First-principles data

Task: estimate the r2SCAN result for TaO(PO4) (Pna21).
Answer: calculated band gap Eg 3.65 eV

Q: What does r2SCAN give for Zr3N (P6_322)?
A: The mean atomic volume is 18.3 Å3/atom.

Q: What does r2SCAN give for Cu3Ga2Cr12Se24 (I-4m2) (remark: metallic, and in good metals electrons carry most of the heat)?
A: The B/G is 2.39, the vl is 4.42 km s⁻¹, the transverse speed of sound is 2.29 km s⁻¹, the average elastic wave velocity vm is 2.56 km s⁻¹, the Debye temperature TD is 277 K and the minimum lattice thermal conductivity κ_min is 0.66 W m⁻¹ K⁻¹.

Q: What does r2SCAN give for RbCaZrF7 (Cmcm)?
A: The average Bader volume per Rb atom is 27.0 Å³, the average Bader volume per Ca atom is 11.3 Å³, the average Bader volume per Zr atom is 9.5 Å³ and the average Bader volume per F atom is 16.0 Å³.

Task: estimate the r2SCANh result for KTaWO6 (P3).
Answer: E_form -2.61 eV/atom

Q: What does r2SCAN give for Y4RuSe3 (Cmmm)?
A: The Y-4d N(EF) per eV per Y atom is 0.73, the Ru-4d N(EF) per eV per Ru atom is 0.45 and the Se-4p N(EF) per eV per Se atom is 0.072.

Q: What does optB86b-vdW give for ZnSb2F8 (C2/m)?
A: The magnetization M is 0.00 μ_B/atom.

Q: What does HSE06 give for UHIBr (R3m)?
A: The calculated monolayer bandgap Eg is 2.22 eV.

Task: estimate the PBEsol result for TlRbBi2S4 (C2) (with the lattice vectors of CsRbBi2S4).
Answer: lowest optical-branch frequency at the BZ center (negative for an imaginary mode) -42.64 cm-1

Q: What does r2SCAN give for Ca2Rh4Sb3As (P-4m2)?
A: The bare Drude plasma energy is 3.58 eV, the unscreened plasma energy (minimum over polarisation directions) is 1.75 eV, the lowest volume plasmon energy Ep is 16.42 eV, the plasmonic quality factor −ε1/ε2 at 633 nm is 0.39, the αs (opaque sample) is 43 % and the light transmittance τv of a 10 nm layer is 40 %.

Task: estimate the HSE06 + SOC result for p-type conduction in hexagonal antiperovskite Ba3SbN.
Answer: maximum PF/τ at 300 K with a Seebeck coefficient of at least 100 μV/K in magnitude 3.0 ×10¹⁰ W/(m K² s), maximum PF/τ at 600 K with a Seebeck coefficient of at least 100 μV/K in magnitude 9.5 ×10¹⁰ W/(m K² s) and maximum PF/τ at 900 K with a Seebeck coefficient of at least 100 μV/K in magnitude 22 ×10¹⁰ W/(m K² s)

Task: estimate the r2SCAN+U result for NaV(SO4)2 (R-3).
Answer: magnetization M 0.17 μ_B/atom